First-principles data

Crystal & Space group & System & Method & Result \\
\hline
D022 TaNi$_{3}$ & - & - & DFT (r2SCAN) & one-dimensional r.m.s. amplitude of vibration of tantalum atoms at 298 K 0.054 Å; one-dimensional r.m.s. amplitude of vibration of nickel atoms at 298 K 0.063 Å \\
Rh$_{4}$Pd & - & (001) film, t$_{film}$ ≈ 14 Å, surface ∥ parent {110}_cubic & DFT (PBEsol) & near-Fermi-level density of states (DOS, window half-width ≈ 0.2 eV) 1.648 states/eV per atom \\
ZrP$_{2}$S$_{6}$ & P4$_{2}$/m & at a temperature of 300 K & DFT (r2SCAN) & κ$_{L}$,a 2.0 W/(m K); phonon thermal conductivity along b 2.0 W/(m K); lattice thermal conductivity along the c axis 1.8 W/(m K) \\
C$_{8}$H$_{24}$Cu$_{5}$N$_{34}$ & P-1 & - & r2SCAN+rVV10 & Cu 3d PDOS per atom integrated over occupied states 9.3; occupied Cu 3d band center relative to the valence band maximum -2.49 eV; C 2p PDOS per atom integrated over occupied states 3.0; occupied C 2p band center relative to the valence band maximum -5.65 eV; N 2p PDOS per atom integrated over occupied states 3.3; occupied N 2p band center relative to the valence band maximum -5.39 eV \\
Ba$_{3}$Mg$_{7}$In$_{2}$ & P2/m & - & DFT (r2SCAN) & elastic stiffness constant C$_{11}$ 38.1 GPa; elastic stiffness constant C$_{12}$ 19.2 GPa; elastic stiffness constant C$_{13}$ 19.3 GPa; elastic stiffness constant C$_{22}$ 52.0 GPa; elastic stiffness constant C$_{23}$ 10.4 GPa; elastic stiffness constant C$_{33}$ 43.0 GPa \\
CaLa$_{2}$N$_{2}$ & Immm & - & DFT (r2SCAN) & average interband ε₂ between 800 and 2500 nm 7.3 \\
Ca$_{2}$ZnHfS$_{5}$ & Cmc2$_{1}$ & - & DFT (r2SCAN) & volume 21.4 Å³ per atom \\
(011) MnCo$_{2}$B surface & Pnma & - & DFT (r2SCAN) & electron work function 4.14 eV \\
BaPdBi & P-6m2 & - & DFT (r2SCAN) & volume 31.8 Å³ per atom \\
C$_{12}$H$_{13}$NO$_{4}$ & P-1 & - & r2SCAN+rVV10 & effective mass of electrons 2.50 m₀ \\
Mn$_{4}$GaGeC$_{2}$ & P-6m2 & - & DFT (r2SCAN) & Drude plasma energy ħΩ_p 2.91 eV; r.m.s. Fermi speed 3.72 ×10⁵ m/s; interconnect figure of merit ρλ 24.4 ×10⁻¹⁶ Ω m²; minimum plasma frequency 2.18 eV; max. plasma freq. 3.22 eV; product of resistivity and electron mean free path along the most favourable axis 20.4 ×10⁻¹⁶ Ω m² \\
Sn$_{2}$TeS & Pmn2$_{1}$ & temperature: 900, bands: hse06, doping: 19 & Boltzmann transport at a constant relaxation time (r2SCAN's bands fitted to HSE06's, with spin-orbit coupling) & n-type Seebeck coefficient S (10¹⁹ cm⁻³, 900 K, CRTA) -459 μV/K; conductivity effective mass m*$_{c}$ for 10¹⁹ cm⁻³ n-type doping at 900 K 0.44 m₀; complexity factor at 900 K under 10¹⁹ cm⁻³ electron doping 4.6; power factor S²σ at optimal electron doping at 900 K for a relaxation time of 10 fs 78.5 μW/(cm K²); (S²σ)_max for electron doping along the highest-PF axis (CRTA, τ = 10 fs, T = 900 K) 140.2 μW/(cm K²); thermoelectric power factor (PF) anisotropy ratio, best/worst axis, with electron doping optimized for the best axis (T = 900 K) 3.4 \\